{"formula": "CaSc2O4", "sg": "Cmcm", "case": "Zr on Sc's site, in the growth that favours it most", "xc": "r²SCAN with HSE06 band edges", "remark": "further charges may be stable", "formation energy with Fermi level in mid gap [eV]": -1.60}
{"formula": "magnesium aluminum selenide MgAl2Se4", "sg": "R-3m", "case": "Mg vacancy defect, in the growth that favours it most", "xc": "r²SCAN+rVV10 with HSE06 band edges", "remark": "further charges may be stable", "formation energy with Fermi level in mid gap [eV]": 1.47}
{"formula": "Ca4AsPO", "sg": "I4mm", "case": "O vacancy defect, in the growth that favours it most", "xc": "r²SCAN with HSE06 band edges", "remark": "further charges may be stable", "formation energy with Fermi level in mid gap [eV]": 0.11}
{"formula": "monoclinic Sr2SiO4", "case": "H interstitial, in the growth that favours it most", "xc": "r²SCAN with HSE06 band edges", "formation energy with Fermi level in mid gap [eV]": 1.15}
{"formula": "zinc tin phosphide ZnSnP14", "sg": "Pnma", "case": "H interstitial, in the growth that favours it most", "xc": "r²SCAN with HSE06 band edges", "formation energy with Fermi level in mid gap [eV]": 1.17}
{"formula": "barium titanium oxide Ba4Ti3O10", "sg": "Fmm2", "case": "N-for-O substitution, site 8d at 0.24 0 0.27, in the growth that favours it most", "xc": "r²SCAN with HSE06 band edges", "formation energy with Fermi level in mid gap [eV]": 1.93}
{"formula": "diamond-cubic Ge", "sg": "Fd-3m", "case": "interstitial Na, in the growth that favours it most", "xc": "r²SCAN with HSE06 band edges", "formation energy with Fermi level in mid gap [eV]": 1.48}
{"formula": "yttrium gallium sulfide YGaS3", "sg": "Ama2", "case": "H interstitial, in the growth that favours it most", "xc": "r²SCAN+rVV10 with HSE06 band edges", "formation energy with Fermi level in mid gap [eV]": 0.91}
{"formula": "potassium cadmium oxide K2CdO2", "sg": "Pbcn", "case": "N-for-O substitution, in the growth that favours it most", "xc": "r²SCAN with HSE06 band edges", "formation energy with Fermi level in mid gap [eV]": 2.97}
{"formula": "CdTe", "sg": "P6422", "case": "interstitial Te, in the growth that favours it most", "xc": "r²SCAN+rVV10 with HSE06 band edges", "formation energy with Fermi level in mid gap [eV]": 1.11}
{"formula": "indium gallium nitride InGaN2", "sg": "Pmc2_1", "case": "O-for-N substitution, site 2b at 0.5 0.36 0.14, in equilibrium with the phases into which the crystal would decompose", "xc": "r²SCAN with HSE06 band edges", "remark": "further charges may be stable", "formation energy with Fermi level in mid gap [eV]": -0.53}
{"formula": "CuYTeS", "sg": "P2_1/c", "case": "Fe-for-Cu substitution, in the growth that favours it most", "xc": "r²SCAN with HSE06 band edges", "remark": "further charges may be stable", "formation energy with Fermi level in mid gap [eV]": 0.85}
{"formula": "magnesium cadmium selenide MgCdSe2", "sg": "P3m1", "case": "In-for-Cd substitution, in the growth that favours it most", "xc": "r²SCAN+rVV10 with HSE06 band edges", "remark": "further charges may be stable", "formation energy with Fermi level in mid gap [eV]": -0.25}
{"formula": "strontianite (SrCO3)", "sg": "Pnma", "case": "Ba-for-Sr substitution, in the growth that favours it most", "xc": "r²SCAN with HSE06 band edges", "remark": "further charges may be stable", "formation energy with Fermi level in mid gap [eV]": 0.33}
{"formula": "Sm2O2(CN2)", "sg": "P-3m1", "case": "Zr on Sm's site, in the growth that favours it most", "xc": "r²SCAN with HSE06 band edges", "formation energy with Fermi level in mid gap [eV]": 0.52}
{"formula": "IrSiS", "sg": "P2_1/c", "case": "Ir vacancy defect, in the growth that favours it most", "xc": "r²SCAN with HSE06 band edges", "formation energy with Fermi level in mid gap [eV]": 3.48}
{"formula": "BaGe2O5", "sg": "Cmce", "case": "Er-for-Ba substitution, in the growth that favours it most", "xc": "r²SCAN with HSE06 band edges", "remark": "further charges may be stable", "formation energy with Fermi level in mid gap [eV]": 0.68}
{"formula": "K2Zr(BO3)2", "sg": "R-3m", "case": "N on O's site, in the growth that favours it most", "xc": "r²SCAN with HSE06 band edges", "formation energy with Fermi level in mid gap [eV]": 1.81}
{"formula": "ZnLaPO", "sg": "P4/nmm", "case": "F-for-O substitution, in the growth that favours it most", "xc": "r²SCAN with HSE06 band edges", "remark": "further charges may be stable", "formation energy with Fermi level in mid gap [eV]": -0.54}
{"formula": "antifluorite Na2Se", "sg": "Fm-3m", "case": "native Na interstitial, in the growth that favours it most", "xc": "r²SCAN+rVV10 with HSE06 band edges", "formation energy with Fermi level in mid gap [eV]": -0.70}
{"formula": "TeSe", "sg": "P1", "case": "Br-for-Se substitution, site 1a at 0.5 0.23 0.68, in the growth that favours it most", "xc": "r²SCAN+rVV10 with HSE06 band edges", "remark": "further charges may be stable", "formation energy with Fermi level in mid gap [eV]": 1.19}
{"formula": "monoclinic ZnAs2", "case": "Te-for-As substitution, site 4e at 0.39 0.58 0.72, in the growth that favours it most", "xc": "r²SCAN with HSE06 band edges", "formation energy with Fermi level in mid gap [eV]": 1.08}
{"formula": "4H-SiC", "sg": "P6_3mc", "case": "Cd-for-C substitution, site 2b at 1/3 2/3 0.44, in the growth that favours it most", "xc": "r²SCAN with HSE06 band edges", "remark": "further charges may be stable", "formation energy with Fermi level in mid gap [eV]": 9.11}
{"formula": "sodium lead iodide Na2PbI4", "sg": "Cmmm", "case": "Te-for-I substitution, site 4g at 0.24 0 0, in the growth that favours it most", "xc": "r²SCAN+rVV10 with HSE06 band edges", "formation energy with Fermi level in mid gap [eV]": 0.87}